Within r2SCAN, LaZrSbO6 (space group P312) is found to have a volume per atom of 14.5 Å³/atom.

MgZnS2 (space group Pna21) (temperature: 300) was studied in r²SCAN+rVV10, where its largest eigenvalue of κ_lat (r2SCAN, phonon BTE, T = 300 K) equals 13.60 W/m·K, its average lattice thermal conductivity κL at 300 K without isotope scattering (Boltzmann transport equation, r2SCAN) equals 13.32 W/m·K, its four-phonon (4ph) share of scattering among the phonons responsible for heat transport at 300 K from the Peierls–Boltzmann equation in r2SCAN equals 8.8 %, its Λ at κ_cum/κL = 0.5 (r2SCAN phonon BTE, 300 K) equals 199.6 nm, its κL along a at 300 K (BTE, r2SCAN) equals 12.37 W/m·K and its component of the lattice thermal conductivity tensor along b at 300 K (DFT-r2SCAN, BTE) equals 12.72 W/m·K.

Within r2SCAN, ZrCo2Ge2 (space group I4/mmm, #139) (+1.6% biaxial strain in the (110) plane, other dimensions held) is found to have a lowest ω_opt(Γ) (< 0 if imaginary) of 126.3 cm-1.

Within r2SCAN, AGGS (space group I-4, #82) is found to have a maximum TSM electromechanical coupling k² of 1.9 %, a maximum effective transverse piezoelectric stress constant of a clamped thin film of 0.24 C/m² and a maximum piezoelectric energy-harvesting figure of merit (FOM) of 0.77 GPa.

KNa3Cu2P2 (space group Pm) was studied in HSE06, where its calculated minimum direct energy gap equals 1.83 eV and its calculated band gap including spin-orbit coupling equals 1.32 eV.

Within r²SCAN+U, CrNaK2O4 (space group I-4, #82) is found to have a K/μ of 3.99, a longitudinal wave speed cL of 4.45 km s⁻¹, a transverse acoustic velocity of 1.93 km s⁻¹, a Debye-averaged speed of sound of 2.18 km s⁻¹, a T_Debye of 256 K and a lower limit of lattice thermal conductivity of 0.72 W/m·K.

Ga2PbO4 (space group Ama2, #40) was studied in r²SCAN + spin-orbit coupling, where its VB spin splitting equals 15 meV, its valence-band spin-splitting coefficient α equals 0.11 eV Å, its spin-splitting energy ΔE (CB) equals 220 meV and its coefficient α of the linear-in-k spin splitting in the conduction band equals 1.1 eV Å.

TaTiN (space group P4/nmm, #129) was studied in r2SCAN, where its 300 K resistivity of 8-nm-wide square nanowires calculated with the r²SCAN functional equals 41.9 μΩ-cm.

strontium orthogermanate (space group I4/mmm, #139) (+1.5% biaxial strain in the (001) plane, other dimensions held) was studied in GLLB-SC, where its calculated VBM–CBM gap equals 4.93 eV.

Rb3FeS3 (space group P21/c) was studied in r²SCAN+rVV10 shifted to the HSE06 gap, where its refractive index extrapolated to infinite wavelength equals 1.99, its high-frequency dielectric constant equals 3.94, its 589 nm refractive index equals 2.11, its double refraction at long wavelengths equals 0.085, its Δn at 589 nm equals 0.124 and its Abbe number Vd equals 8.3.

Within r²SCAN+rVV10 with HSE06 band edges, P63/mmc Mo2GaC(0001) on Pmc21 InGaN2(100) [wurtzite (11-20)] (remark: this method failed a lab check: a barrier's change between two metals on one substrate) is found to have an electron barrier height of -0.15 eV and a hole barrier height of 1.75 eV.

Within HSE06, SnSc2 (space group P63/mmc, #194) (remark: without LO-TO splitting) is found to have a maximum zone-center phonon frequency (no LO-TO splitting) of 246 cm-1.